DFT results

Ba4Ir2Ga3 (C2/m)
functional: DFT (r2SCAN)
remark: metallic, and in good metals electrons carry most of the heat
bulk over shear modulus: 2.13
longitudinal sound speed: 2.89 km/s
transverse sound speed: 1.55 km/s
mean sound speed: 1.73 km/s
Debye temperature: 167 K
minimum lattice thermal conductivity: 0.35 W/(m K)

ordered W0.25Mo0.75Te0.5S1.5 (P-6m2)
functional: r²SCAN+rVV10
remark: metallic, and in good metals electrons carry most of the heat
bulk over shear modulus: 1.54
longitudinal sound speed: 3.98 km/s
transverse sound speed: 2.35 km/s
mean sound speed: 2.61 km/s
Debye temperature: 287 K
minimum lattice thermal conductivity: 0.66 W/(m K)